Simulation summary

Crystal	Symmetry	Theory	Result
AuGaS2	Ibam	HSEsol	unit cell volume 350.2 Å³; number of formula units Z 4
HfN4Nb2Ti	P2/m	r2SCAN	volume of the unit cell 85.22 Å³; number of formula units Z 1
Al8Fe4Sc	I4/mmm	r2SCAN	volume of the conventional unit cell (26 atoms) 367.4 Å³
Ti5CoRh4	P4/mmm	r2SCAN	unit-cell volume (Z = 1) 144.9 Å³
β-GaS	P63/mmc	LDA	unit-cell volume (Z = 4) 167.0 Å³
IrMgPtZn	F-43m	r2SCAN	conventional cell volume (16 atoms) 228.4 Å³; volume per atom 14.27 Å³
BiS2SbTe	Pnma	r2SCAN+rVV10	unit cell volume 596.8 Å³; number of atoms in the cell 20
YCu2Si	Cmcm	PET-OMAD-S (machine-learned potential)	volume of the unit cell 252.5 Å³; number of atoms in the cell 16
H6LiNa2Rh	Fm-3m	HSE06	volume of the unit cell 374.3 Å³; number of formula units Z 4
CoRhGa2	Fm-3m	r2SCAN	volume of the unit cell (Z = 4) 204.8 Å³; volume per atom 12.80 Å³
Ca2SSb2Sr2	I4/mmm	LDA	volume of the unit cell 431.5 Å³; number of atoms in the cell 14
Ga9W	C2/m	r2SCAN	volume of the unit cell (160 atoms) 3152 Å³